[r2SCAN+SOC] Bi6ZnO7(PO4)2 [C2]: r2SCAN gap with the coupling = 2.87 eV
[r2SCAN+SOC] ordered Rb0.5Na0.5LaBr4 [P2/m]: r2SCAN gap with the coupling = 3.85 eV